{"compound": "high-pressure cubic F2Pd", "method": "r2SCAN", "magnetic moment [μB/formula unit]": 0.00}
{"compound": "ReFeNi2", "space_group": "C2/m", "method": "r2SCAN", "remark": "the magnetic order is undecided", "net moment per formula unit [μB]": 4.15}
{"compound": "NpTe", "space_group": "Fm-3m", "method": "PBEsol", "remark": "other calculations of this phase find no net moment", "net magnetic moment [μB per formula unit]": 4.46}
{"compound": "AlK3O3", "space_group": "C2/m", "method": "r2SCAN", "M_tot per f.u. [μ_B]": 0.00}